Simulation summary

At the MACE-MPA-0 (machine-learned potential) level, NaReO$_{4}$ (#141) shows a formation energy per atom of -2.0 eV atom⁻¹. Experimentally, NaReO4 (I41/a) has a formation enthalpy of -1057.1 kJ/mol (298 K). At the HSE06 level, KVCl$_{4}$ (#141) shows a maximum absolute local magnetic moment on V (atomic-sphere integration) of 1.66 Bohr magnetons. According to Tersoff (force field), Ge$_{5}$Si (#156) (uniaxial strain ∥ [0001]: +0.8%) has an elastic strain energy of 0.687 meV atom⁻¹ and a stress along the uniaxial loading direction (positive for tension) of 1.242 GPa. According to BEEF-vdW, Co$_{2}$PtCu$_{4}$Al$_{3}$ (#156) (remark: doubtful) has a V/N of 15 Å^3/atom.